First-principles data

With r2SCAN, we obtain for Ti3Co2PdSb3 (Imm2) a crystallographic density Dx of 7.63 g/cm^3, an energy above the convex hull of competing phases of 48 meV atom⁻¹, a cohesive energy of 4.52 eV per atom and an electronic DOS g(EF) of 0.66 per eV per atom.